* orthorhombic LiCuO (Cmme): r2SCAN magnetic moment per atom 0.00 μ_B/atom
* CaSb2 (P21/m): r2SCAN atomic volume 29.4 Å³ per atom